Task: estimate the rVV10 result for C6H4BrNO in P2_1.
Answer: cell volume (26 atoms) 304.2 Å³ and volume per atom 11.70 Å³

Task: estimate the r²SCAN result for VFe in Pm-3m.
Answer: cell volume (2 atoms) 25.26 Å³

Q: What does PET-OMat-S (machine-learned potential) give for Co2NiPt3 in P-3m1?
A: The cell volume is 80.97 Å³ and the number of atoms in the cell is 6.

Q: What does HSE06 give for Hf3Au6Zn2Ga in Immm?
A: The cell volume (24 atoms) is 425.4 Å³.

Q: What does GFN1-xTB (tight binding) give for SnGeSi6 in P-42m?
A: The cell volume is 186.4 Å³ and the number of atoms in the cell is 8.

Q: What does SevenNet-0 (machine-learned potential) give for ZnSiO3 (zinc metasilicate) in Amm2?
A: The cell volume is 133.7 Å³ and the number of formula units Z is 2.

Task: estimate the GGA-PBE result for VWN2 in Pmm2.
Answer: cell volume (Z = 1) 38.17 Å³ and volume per atom 9.544 Å³

Q: What does r²SCAN give for Na2Al2As2O in P-6m2?
A: The cell volume (Z = 1) is 135.5 Å³.

Q: What does r²SCAN give for Ti3Rh in Fm-3m (remark: not the ground state)?
A: The cell volume (Z = 4) is 251.9 Å³ and the volume per atom is 15.75 Å³.

Task: estimate the GGA-PBEsol result for TiVSi4 in C2/m.
Answer: cell volume 319.4 Å³ and number of atoms in the cell 24

Q: What does PET-MAD-S 1.6 (machine-learned potential) give for TaV2N3 in R32?
A: The cell volume (hexagonal axes, Z = 3) is 168.9 Å³ and the volume per atom is 9.383 Å³.

Q: What does r2SCAN+rVV10 give for BaAgBi in P-6m2?
A: The cell volume is 99.45 Å³ and the number of formula units Z is 1.